Calculated properties

MoPt electrode on a-SiO2
functional: r2SCAN
remark: a learned potential made the glass
EWF: 4.577 eV
Φm of the separated electrode: 4.588 eV
unrelaxed work of separation: 0.990 J/m^2

GaW electrode on a-Al2O3
functional: r2SCAN
remark: a learned potential made the glass; this method failed a lab check: effective work function on HfO₂
EWF: 4.114 eV

Al3Sb electrode on a-ZrO2
functional: r2SCAN
remark: a learned potential made the glass; this method failed a lab check: effective work function on HfO₂
EWF: 3.65 eV

Lu electrode on a-Al2O3
functional: r2SCAN
remark: a learned potential made the glass; this method failed a lab check: effective work function on HfO₂
EWF: 3.360 eV